Calculated properties

AuInSe2 in P42/m
functional: r2SCAN+rVV10
distance to the next valence band: 0.29 eV